Computed values

## intermetallic CoHf2 (space group Fm-3m)
RPBE results
unit cell volume: 241.1 Å³
number of formula units Z: 4
volume per atom: 20.09 Å³

## SiGe2N4 (space group I-42d)
DFT (PBE) results
unit cell volume (Z = 4): 306.7 Å³

## gold scandium fluoride Au2Sc3F15 (space group P-1)
r2SCAN meta-GGA results
unit cell volume: 734.8 Å³
number of atoms in the cell: 40

## ZnSi5As2 (space group P-4m2)
HSE06 hybrid DFT results
unit cell volume: 167.1 Å³
number of formula units Z: 1
volume per atom: 20.89 Å³

## Y4PTeSe2 (space group P2/m)
DFT (PBEsol) results
unit cell volume: 192.9 Å³
number of atoms in the cell: 8

## PbHg5Se6 (space group C2/m)
BEEF-vdW results
unit cell volume (Z = 2): 659.5 Å³

## intermetallic GdRhAg (space group Pnma)
PBE+U results
unit cell volume: 248.3 Å³
number of formula units Z: 4

## VSiB2O6 (space group R-3)
r²SCAN+U results
unit cell volume (hexagonal axes): 253.5 Å³
number of atoms in the cell: 30
volume per atom: 8.450 Å³

## Mg2Ge2PBi2As (space group C2)
MACE-MPA-0+D3(BJ) (machine-learned potential) results
remark: doubtful: it relaxed to a cell whose proportions differ from the given one's by over 8%
unit cell volume: 434.8 Å³
number of atoms in the cell: 16

## intermetallic TaMoZnPt (space group Pmmm)
DFT (PBEsol) results
unit cell volume (Z = 1): 60.67 Å³

## yttrium(III) oxide (space group R-3c)
r2SCAN meta-GGA results
unit cell volume (hexagonal axes, Z = 6): 437.0 Å³

## ordered GaSb0.8As0.2 (space group Cm)
PET-MAD-S 1.6 (machine-learned potential) results
unit cell volume: 553.8 Å³
number of atoms in the cell: 20